| Crystal | Symmetry | Method | Result |
|---|---|---|---|
| In3AlP2Sb2 | R3m, #160 | PBE | volume of the conventional unit cell (hexagonal axes) 718.5 Å³; number of formula units Z 3 |
| CaCu4Al6 | P-6m2 | r2SCAN | unit-cell volume (Z = 1) 170.7 Å³ |
| LaAgO2 | R-3m, #166 | PBE+D3(BJ) | cell volume V (hexagonal axes) 235.0 Å³; number of formula units Z 3; volume per atom 19.58 Å³ |
| RuBi4Br2 | C2/m | r2SCAN+rVV10 | unit cell volume (Z = 4) 879.8 Å³ |
| ordered WGe0.5Si0.5O4 | C2/m, #12 | PBE | unit-cell volume (24 atoms) 242.3 Å³; volume per atom 10.10 Å³ |
| Ag4Al3 | R3, #146 | r2SCAN | unit cell volume (hexagonal axes) 344.4 Å³; number of atoms in the cell 21 |
| Li2BaSr(PO4)2 | P-3, #147 | r2SCAN | volume of the conventional unit cell 182.4 Å³; number of formula units Z 1 |
| 2H-gallium(II) sulfide | - | HSE06+D3 | unit cell volume (Z = 4) 167.0 Å³; volume per atom 20.88 Å³ |
| AlBN2 | Cm, #8 | PBEsol | unit cell volume 138.3 Å³; number of atoms in the cell 16 |
| K4BiVCl12 | R-3m, #166 | MACE-MPA-0 (machine-learned potential) | volume of the unit cell (hexagonal axes) 1663 Å³; number of atoms in the cell 54 |
| Zr4CoPd | P4/mcc, #124 | r2SCAN+rVV10 | volume of the conventional unit cell (Z = 2) 228.2 Å³ |
| ordered Mg0.5Zn0.5O | P3m1, #156 | PBE | cell volume V (4 atoms) 49.21 Å³; volume per atom 12.30 Å³ |